DFT results

When titanium on the iodine site (site 2 of 2) in a sheet of LiInI4O12 (1/8 substitution) is calculated with HSE06 hybrid DFT (remark: doubtful), the IP is 7.73 eV.

We ran r2SCAN meta-GGA on the (100) surface of Ga2S3 (space group Imm2) and found that its surface IP is 6.70 eV.

We ran AM05 on the (10-10) surface of Ba2SrS3 (space group P-3m1) (15.2 Å film) and found that its surface IP is 3.14 eV.

We ran HSE06 hybrid DFT on the (001) facet of ScAs3S6 (space group #11) (terminated by S (out of AsS2), with AsS (out of AsS2) and As beneath, from the bulk band edges) and found that its surface IP is 5.90 eV.

When the (101) facet of BaLaCuS3 (space group #62) (Cu-terminated, with S and S beneath, from the bulk band edges) is calculated with HSE06 hybrid DFT, the surface IP is 5.04 eV.

We ran r2SCAN meta-GGA on the (101) facet of xenotime-type LuAsO4 (Lu-terminated, with 2 O beneath, from the bulk band edges) and found that its surface IP is 6.36 eV.

When the (11-20) facet of h-TbInO3 is calculated with r2SCAN meta-GGA (remark: 4f levels left out), the surface IP is 5.95 eV.

We ran LAK on tellurium on the selenium site (site 1 of 2) in a sheet of In2SSe2 (1/8 substitution) and found that its IP is 6.10 eV.